Computed values

r2SCAN+SOC run on CdGeAsP in Cc, free carriers (electrons) (remark: The undoped crystal's own electrons and holes change the coefficient by 10 μV/K or more up to 10¹⁸ per cm³ at 900 K, and the second set's often at heavier doping and lower temperature too. Those values hang on the gap, and on giving electrons and holes the same relaxation time. r2SCAN usually makes a gap too narrow. HSE06 gives these bands a gap of 1.06 eV) finished: Seebeck coefficient at 900 K (doping 1e+18 per cm³) = -303 μV/K, Seebeck coefficient at 900 K (doping 1e+19 per cm³) = -162 μV/K, Seebeck coefficient at 900 K (doping 1e+20 per cm³) = -143 μV/K
HSE06+SOC run on tetragonal lithium indium oxide, free carriers (electrons) finished: Seebeck coefficient at 900 K (doping 1e+18 per cm³) = -485 μV/K, Seebeck coefficient at 900 K (doping 1e+19 per cm³) = -290 μV/K, Seebeck coefficient at 900 K (doping 1e+20 per cm³) = -119 μV/K
HSE06+SOC run on YAg2SbS4 in P2/m, electrons finished: Seebeck coefficient at 900 K (doping 1e+18 per cm³) = -468 μV/K, Seebeck coefficient at 900 K (doping 1e+19 per cm³) = -393 μV/K, Seebeck coefficient at 900 K (doping 1e+20 per cm³) = -219 μV/K, Seebeck coefficient at 900 K (doping 1e+21 per cm³) = -94 μV/K
r2SCAN+SOC run on BaYSe2F in P4/mmm, p-type carriers finished: Seebeck coefficient at 900 K (doping 1e+18 per cm³) = 641 μV/K, Seebeck coefficient at 900 K (doping 1e+19 per cm³) = 444 μV/K, Seebeck coefficient at 900 K (doping 1e+20 per cm³) = 263 μV/K, Seebeck coefficient at 900 K (doping 1e+21 per cm³) = 138 μV/K
r2SCAN+SOC run on TaPtS5 in Cmcm, p-type carriers (remark: The undoped crystal's own electrons and holes change the coefficient by 10 μV/K or more up to 10²⁰ per cm³ at 300 K, up to 10²¹ at 600 K and up to 10²¹ at 900 K, and the second set's often at heavier doping and lower temperature too. Those values hang on the overlap, and on giving electrons and holes the same relaxation time. r2SCAN can close a real gap. HSE06 gives these bands no gap) finished: Seebeck coefficient at 900 K (doping 1e+19 per cm³) = 5 μV/K, Seebeck coefficient at 900 K (doping 1e+21 per cm³) = 11 μV/K
HSE06+SOC run on AgHgSBr in Pmma, electrons finished: Seebeck coefficient at 900 K (doping 1e+18 per cm³) = -490 μV/K, Seebeck coefficient at 900 K (doping 1e+19 per cm³) = -294 μV/K, Seebeck coefficient at 900 K (doping 1e+20 per cm³) = -122 μV/K
HSE06+SOC run on Y2Ag2TeSe3 in Cm, electrons finished: Seebeck coefficient at 900 K (doping 1e+18 per cm³) = -598 μV/K, Seebeck coefficient at 900 K (doping 1e+19 per cm³) = -401 μV/K, Seebeck coefficient at 900 K (doping 1e+20 per cm³) = -220 μV/K, Seebeck coefficient at 900 K (doping 1e+21 per cm³) = -112 μV/K
HSE06+SOC run on tetragonal scheelite BVO in I4_1/a, p-type carriers finished: Seebeck coefficient at 900 K (doping 1e+18 per cm³) = 789 μV/K, Seebeck coefficient at 900 K (doping 1e+19 per cm³) = 591 μV/K, Seebeck coefficient at 900 K (doping 1e+20 per cm³) = 393 μV/K, Seebeck coefficient at 900 K (doping 1e+21 per cm³) = 194 μV/K
r2SCAN+SOC run on praseodymium oxybromide in P4/nmm, p-type carriers finished: Seebeck coefficient at 900 K (doping 1e+18 per cm³) = 794 μV/K, Seebeck coefficient at 900 K (doping 1e+19 per cm³) = 596 μV/K, Seebeck coefficient at 900 K (doping 1e+20 per cm³) = 398 μV/K, Seebeck coefficient at 900 K (doping 1e+21 per cm³) = 207 μV/K
HSE06+SOC run on NiAs-type magnesium selenide, p-type carriers finished: Seebeck coefficient at 900 K (doping 1e+18 per cm³) = 718 μV/K, Seebeck coefficient at 900 K (doping 1e+19 per cm³) = 520 μV/K, Seebeck coefficient at 900 K (doping 1e+20 per cm³) = 325 μV/K, Seebeck coefficient at 900 K (doping 1e+21 per cm³) = 150 μV/K
r2SCAN+SOC run on SrLaAuS3 in Cmcm, p-type carriers finished: Seebeck coefficient at 900 K (doping 1e+18 per cm³) = 756 μV/K, Seebeck coefficient at 900 K (doping 1e+19 per cm³) = 558 μV/K, Seebeck coefficient at 900 K (doping 1e+20 per cm³) = 362 μV/K, Seebeck coefficient at 900 K (doping 1e+21 per cm³) = 184 μV/K
HSE06+SOC run on lanthanum disilicate in P2_1/c, free carriers (electrons) finished: Seebeck coefficient at 900 K (doping 1e+18 per cm³) = -574 μV/K, Seebeck coefficient at 900 K (doping 1e+19 per cm³) = -377 μV/K, Seebeck coefficient at 900 K (doping 1e+20 per cm³) = -192 μV/K, Seebeck coefficient at 900 K (doping 1e+21 per cm³) = -87 μV/K
HSE06+SOC run on cubic cesium potassium antimonide, p-type carriers finished: Seebeck coefficient at 900 K (doping 1e+18 per cm³) = 759 μV/K, Seebeck coefficient at 900 K (doping 1e+19 per cm³) = 561 μV/K, Seebeck coefficient at 900 K (doping 1e+20 per cm³) = 363 μV/K, Seebeck coefficient at 900 K (doping 1e+21 per cm³) = 168 μV/K
r2SCAN+SOC run on CuAl2AsSe2 in I-4m2, free carriers (electrons) finished: Seebeck coefficient at 900 K (doping 1e+18 per cm³) = -499 μV/K, Seebeck coefficient at 900 K (doping 1e+19 per cm³) = -311 μV/K, Seebeck coefficient at 900 K (doping 1e+20 per cm³) = -166 μV/K
HSE06+SOC run on Na2Mg(SO3)2·2H2O in P-1, p-type carriers (remark: The holes are so heavy that they may hop rather than move in bands, which the calculation assumes) finished: Seebeck coefficient at 900 K (doping 1e+18 per cm³) = 861 μV/K, Seebeck coefficient at 900 K (doping 1e+19 per cm³) = 663 μV/K, Seebeck coefficient at 900 K (doping 1e+20 per cm³) = 464 μV/K, Seebeck coefficient at 900 K (doping 1e+21 per cm³) = 267 μV/K
HSE06+SOC run on AgScP2Se6 in P-31c, p-type carriers finished: Seebeck coefficient at 900 K (doping 1e+18 per cm³) = 794 μV/K, Seebeck coefficient at 900 K (doping 1e+19 per cm³) = 595 μV/K, Seebeck coefficient at 900 K (doping 1e+20 per cm³) = 397 μV/K, Seebeck coefficient at 900 K (doping 1e+21 per cm³) = 203 μV/K
HSE06+SOC run on InSiP3 in Pnma, holes finished: Seebeck coefficient at 900 K (doping 1e+18 per cm³) = 13 μV/K, Seebeck coefficient at 900 K (doping 1e+19 per cm³) = 266 μV/K, Seebeck coefficient at 900 K (doping 1e+20 per cm³) = 191 μV/K
r2SCAN+SOC run on HfAuIn in F-43m, free carriers (electrons) (remark: The undoped crystal's own electrons and holes change the coefficient by 10 μV/K or more up to 10¹⁹ per cm³ at 600 K and up to 10²⁰ at 900 K, and the second set's often at heavier doping and lower temperature too. Those values hang on the gap, and on giving electrons and holes the same relaxation time. HSE06 gives these bands a gap of 0.51 eV) finished: Seebeck coefficient at 900 K (doping 1e+18 per cm³) = -164 μV/K, Seebeck coefficient at 900 K (doping 1e+19 per cm³) = -224 μV/K, Seebeck coefficient at 900 K (doping 1e+20 per cm³) = -252 μV/K, Seebeck coefficient at 900 K (doping 1e+21 per cm³) = -102 μV/K
r2SCAN+SOC run on ordered SrHf0.75Zr0.25O3 in P-1, free carriers (electrons) finished: Seebeck coefficient at 900 K (doping 1e+18 per cm³) = -695 μV/K, Seebeck coefficient at 900 K (doping 1e+19 per cm³) = -497 μV/K, Seebeck coefficient at 900 K (doping 1e+20 per cm³) = -305 μV/K, Seebeck coefficient at 900 K (doping 1e+21 per cm³) = -139 μV/K
HSE run on Ruddlesden–Popper NaPrTiO4, p-type carriers finished: Seebeck coefficient at 900 K (doping 1e+18 per cm³) = 875 μV/K, Seebeck coefficient at 900 K (doping 1e+19 per cm³) = 677 μV/K, Seebeck coefficient at 900 K (doping 1e+20 per cm³) = 479 μV/K, Seebeck coefficient at 900 K (doping 1e+21 per cm³) = 282 μV/K
HSE06+SOC run on PtGeSe3 in C2/m, p-type carriers finished: Seebeck coefficient at 900 K (doping 1e+18 per cm³) = 614 μV/K, Seebeck coefficient at 900 K (doping 1e+19 per cm³) = 417 μV/K, Seebeck coefficient at 900 K (doping 1e+20 per cm³) = 224 μV/K, Seebeck coefficient at 900 K (doping 1e+21 per cm³) = 72 μV/K
HSE06+SOC run on LaSnSbO6 in P312, free carriers (electrons) finished: Seebeck coefficient at 900 K (doping 1e+18 per cm³) = -531 μV/K, Seebeck coefficient at 900 K (doping 1e+19 per cm³) = -334 μV/K, Seebeck coefficient at 900 K (doping 1e+20 per cm³) = -153 μV/K
HSE06+SOC run on MgSn2O3 in Pnma, p-type carriers finished: Seebeck coefficient at 900 K (doping 1e+18 per cm³) = 616 μV/K, Seebeck coefficient at 900 K (doping 1e+19 per cm³) = 418 μV/K, Seebeck coefficient at 900 K (doping 1e+20 per cm³) = 224 μV/K, Seebeck coefficient at 900 K (doping 1e+21 per cm³) = 69 μV/K
HSE06+SOC run on YVO2(SeO3)2 in Aem2, free carriers (electrons) finished: Seebeck coefficient at 900 K (doping 1e+18 per cm³) = -768 μV/K, Seebeck coefficient at 900 K (doping 1e+19 per cm³) = -570 μV/K, Seebeck coefficient at 900 K (doping 1e+20 per cm³) = -370 μV/K, Seebeck coefficient at 900 K (doping 1e+21 per cm³) = -164 μV/K